DFT results

WC gives YScO3 (yttrium scandate) in P3m1, no. 156 a unit-cell volume of 60.72 Å³ and a number of formula units Z of 1.

PBE gives Al8P7As in R3 a unit-cell volume (hexagonal axes, 48 atoms) of 933.0 Å³ and a volume per atom of 19.44 Å³.

r2SCAN predicts that SrNi2P2 in I4/mmm, no. 139 has a unit-cell volume (Z = 2) of 168.1 Å³.

PET-OMat-S+D3(BJ) (machine-learned potential) predicts that Hg4SeS3 in Pm, no. 6 has a unit-cell volume of 199.7 Å³ and a number of formula units Z of 1.